Simulation summary

Within r2SCAN + SOC, Ag$_{5}$(PO$_{4}$)Se [P4/nmm] (remark: The undoped crystal's own electrons and holes change the coefficient by 10 μV/K or more up to 10¹⁸ per cm³ at 600 K and up to 10¹⁹ at 900 K, and the second set's often at heavier doping and lower temperature too. Those values hang on the gap, and on giving electrons and holes the same relaxation time. r2SCAN usually makes a gap too narrow. HSE06 gives these bands a gap of 1.34 eV) is found to have an intrinsic S at 600 K of -148 μV/K and an intrinsic S at 900 K of -91 μV/K.
Within HSE, Y$_{2}$S$_{3}$ [C2/m] is found to have a computed E$_{gap}$ of 2.54 eV. As measured, Y2S3 (monoclinic, P21/m) has a band gap of 2.58 eV.